Compound; Space group; Case; Functional; Remark; Result
YLuAu₄O₈; I4̄, No. 82; at the lattice parameters of YLuCu₄O₈; r2SCAN; -; "⟨dNN⟩ 2.039 Å; ⟨d⟩ from the Au site to its 4 NNs 2.015 Å"
LaN; I4̄3m, No. 217; at the lattice parameters of LaO; r2SCAN; -; "⟨dNN⟩ 2.366 Å; ⟨d⟩ from the N site to its 4 NNs 2.372 Å"
KNaSrCaCl₆; R3, No. 146; at the lattice parameters of KNaSrCaBr₆; HSE06; -; "⟨dNN⟩ 2.895 Å; ⟨d⟩ from the Cl site to its 4 NNs 3.085 Å"
Ba₂AuBi; Fm3̄m, No. 225; at the lattice parameters of Ba₂AuSb; r2SCAN; -; "⟨dNN⟩ 3.579 Å; ⟨d⟩ from the Bi site to its 8 NNs 3.579 Å"
Mg₂Y₂LuIn; P3̄m1, No. 164; +1.5% (0001) biaxial strain, out-of-plane dimension fixed; r2SCAN; -; "⟨dNN⟩ 3.175 Å; minimum distance from Mg to its nearest neighbors 3.139 Å; distance from magnesium to the furthest atom in its first coordination sphere 3.827 Å"
Cd5S2Se3; I-4m2; (100) surface, 6.3 Å film; HSE06; -; "⟨dNN⟩ 2.551 Å; film thickness (nucleus to nucleus) 4.660 Å; minimum atomic pair distance r_min 2.475 Å"
Ni₃HgAl₂; P4/mmm, No. 123; at the lattice parameters of Ni₃ZnAl₂; r2SCAN; -; "⟨dNN⟩ 2.424 Å; ⟨d⟩ from the Hg site to its 8 NNs 2.652 Å"
BaMgAg₂As₂O₈; P3̄, No. 147; at the lattice parameters of BaMgAg₂V₂O₈; HSE06; -; "⟨dNN⟩ 1.903 Å; ⟨d⟩ from the As site to its 4 NNs 1.696 Å"
ZrNb₃C₂P₂; P3m1, No. 156; at the lattice parameters of TiNb₃C₂P₂; r2SCAN; -; "⟨dNN⟩ 2.294 Å; ⟨d⟩ from the Zr site to its 3 NNs 2.267 Å"
MgAl2GeO6; P-3m1; on the lattice of MgAl2SnO6; r²SCAN+D3(BJ); -; "⟨dNN⟩ 1.855 Å; ⟨d⟩ from the Ge site to its 6 NNs 1.986 Å"
Fe₂B; I4/mcm, No. 140; 120° spin-spiral state; PBEsol; -; ⟨dNN⟩ 2.113 Å
Au₈In; C2/m, No. 12; (100) face, 17.2 Å slab; PBEsol; -; "⟨dNN⟩ 2.825 Å; film thickness (nucleus to nucleus) 15.57 Å; minimum atomic pair distance r_min 2.769 Å"
Tl₂SCl₆; Fm3̄m, No. 225; at the lattice parameters of Cs₂SCl₆; PBEsol; -; "⟨dNN⟩ 2.606 Å; ⟨d⟩ from the Tl site to its 12 NNs 3.598 Å"
PdCN2; Cmcm; on the lattice of NiCN2; PBEsol; -; "⟨dNN⟩ 1.434 Å; ⟨d⟩ from the Pd site to its 6 NNs 2.058 Å"
KTiO3; C2/m; on the lattice of KHfO3; HSE06; -; "⟨dNN⟩ 1.901 Å; ⟨d⟩ from the Ti site to its 6 NNs 2.074 Å"
LiBaP; P6̄m2, No. 187; (112̄0) face, 13.1 Å slab; r2SCAN; -; "⟨dNN⟩ 2.688 Å; film thickness (nucleus to nucleus) 11.26 Å; minimum atomic pair distance r_min 2.352 Å"
chalcopyrite AgAlSe₂; I4̄2d, No. 122; uniaxial strain ∥ [100]: +2%, transverse dimensions constant; r2SCAN; -; "⟨dNN⟩ 2.479 Å; minimum distance from Ag to its nearest neighbors 2.688 Å; distance from silver to the furthest atom in its first coordination sphere 2.690 Å"
Al3MoRu2; P4/mmm; on the lattice of Ti3MoRu2; r2SCAN; -; "⟨dNN⟩ 2.625 Å; ⟨d⟩ from the Al site to its 8 NNs 2.689 Å"
NiCo₂Cu₂Al; Imm2, No. 44; at the lattice parameters of IrCo₂Cu₂Al; r2SCAN; -; "⟨dNN⟩ 2.415 Å; ⟨d⟩ from the Ni site to its 11 NNs 2.575 Å"
Ba₂ZnNAs; P2₁/m, No. 11; (010) face, 8.3 Å slab; HSE06; -; "⟨dNN⟩ 2.243 Å; film thickness (nucleus to nucleus) 6.326 Å; minimum atomic pair distance r_min 1.818 Å"
zinc-blende CdSe; F-43m; +2% uniaxial strain along [110], other dimensions held; r2SCAN; -; "⟨dNN⟩ 2.672 Å; minimum distance from Cd to its nearest neighbors 2.672 Å; distance from cadmium to the furthest atom in its first coordination sphere 2.680 Å"
CaYIr; -; (110) slab, thickness ≈ 7 Å, Sr substituted for the outermost Ca; PBEsol; -; "⟨dNN⟩ 2.812 Å; thickness t measured between outermost atomic centres 5.666 Å; first-neighbor distance from a substitutional site to the film's host atoms 3.143 Å"
Y₃ZnGa₂; P4/mmm, No. 123; (110) face, 9.9 Å slab; r2SCAN; -; "⟨dNN⟩ 3.046 Å; film thickness (nucleus to nucleus) 7.666 Å; minimum atomic pair distance r_min 3.020 Å"
ZrNiSi; P63mc; (11-20) surface, 6.0 Å film; PBEsol; doubtful: the cells may differ in a second way, such as a distortion that only some of them made, so their differences needn't come from the stated change; "⟨dNN⟩ 2.416 Å; minimum atomic pair distance r_min 2.275 Å"
Ag₅Sn; Cmmm, No. 65; (100) face, 8.4 Å slab; r2SCAN; -; "⟨dNN⟩ 2.867 Å; film thickness (nucleus to nucleus) 6.634 Å; minimum atomic pair distance r_min 2.822 Å"
RhNi₃Al₄; P4/mmm, No. 123; (110) face, 8.2 Å slab; r2SCAN; -; "⟨dNN⟩ 2.442 Å; film thickness (nucleus to nucleus) 6.360 Å; minimum atomic pair distance r_min 2.379 Å"
PbHfO₃; P2₁/m, No. 11; (010) face, 10.3 Å slab; HSE06; -; "⟨dNN⟩ 2.107 Å; film thickness (nucleus to nucleus) 9.265 Å; minimum atomic pair distance r_min 1.950 Å"
CaAg₂Se₂; P3̄m1, No. 164; at the lattice parameters of CaAg₂Te₂; r2SCAN; -; "⟨dNN⟩ 2.864 Å; ⟨d⟩ from the Se site to its 7 NNs 3.022 Å"
alpha-LiIO₃; -; (101̄0) face, 14.0 Å slab; PBEsol; -; "⟨dNN⟩ 1.859 Å; film thickness (nucleus to nucleus) 14.23 Å; minimum atomic pair distance r_min 1.789 Å"
MgAg₂Zn; Fm3̄m, No. 225; (110) face, 4.5 Å slab; r2SCAN; -; "⟨dNN⟩ 2.725 Å; film thickness (nucleus to nucleus) 2.588 Å; minimum atomic pair distance r_min 2.695 Å"
Mn6FeGaO2; Fm-3m; on the lattice of Mn6FeGaN2; PBEsol; -; "⟨dNN⟩ 1.989 Å; ⟨d⟩ from the O site to its 6 NNs 1.836 Å"
In₇AlSb₈; Amm2, No. 38; uniaxial strain ∥ [010]: -3%, transverse dimensions constant; HSE06; -; "⟨dNN⟩ 2.749 Å; minimum distance from In to its nearest neighbors 2.781 Å; distance from indium to the furthest atom in its first coordination sphere 2.842 Å"